Computed values

| crystal | space group | functional | remark | total spin moment [μB/formula unit] |
|---|---|---|---|---|
| IrCo2 | C2/c, no. 15 | PBEsol | another spin order may be lower | 3.35 |
| CoWTe4 | P21/m, no. 11 | r2SCAN+rVV10 | - | 0.00 |
| Fe2Co5Ga | Pbam, no. 55 | r²SCAN | - | 14.2 |
| MnW2Co3Pt3Ni3 | P-1, no. 2 | r²SCAN | another spin order may be lower | 8.84 |
| Sr2YTaO6 | P21/c, no. 14 | r²SCAN | - | 0.00 |
| langasite-type Sr3Al3NbSi2O14 | - | r²SCAN | - | 0.00 |
| Zn2SbV3O8 | R-3m, no. 166 | r²SCAN | not the ground state | 6.03 |
| CdGa2SnSb4 | I-4 | r2SCAN+rVV10 | - | 0.00 |
| Ni6GaAl | P4/mmm, no. 123 | r²SCAN | - | 1.83 |
| Nd2MgCu2 | P4/mbm, no. 127 | r²SCAN | 4f moments left out | 0.00 |
| HfGeTe | P4/nmm, no. 129 | r²SCAN | - | 0.00 |
| Co2AsP5 | C2/m, no. 12 | r²SCAN | - | 0.00 |
| O3-type NaCrS2 | - | r²SCAN | the magnetic order is undecided | 3.0 |
| ScVO4 | P2/c | r2SCAN+U | - | 0.00 |
| Mg2Co5B4 | Fmmm | r²SCAN | the magnetic order is undecided | 0.82 |
| BaMnI4 | I41/amd, no. 141 | r2SCAN+U | - | 0.00 |
| BaLa2ZnTe4S | I4/mcm, no. 140 | r²SCAN | - | 0.00 |
| BaCu2AsF | R-3m, no. 166 | HSE06 | - | 0.00 |
| AlVCl6 | R-3, no. 148 | PBEsol | another spin order may be lower | 2.0 |
| SrMnAgP | P4/nmm, no. 129 | r²SCAN | other calculations of this phase find no net moment | 2.25 |
| ZnUO4 | Cmmm, no. 65 | r2SCANh | - | 0.00 |
| NbMoSe2Te2 | P3m1 | HSE12s | another spin order may be lower | 0.96 |
| Ni3Ta2O8 | P-1, no. 2 | r²SCAN | another spin order may be lower | 6.01 |
| TiHgB | P63/mmc, no. 194 | r²SCAN | - | 0.00 |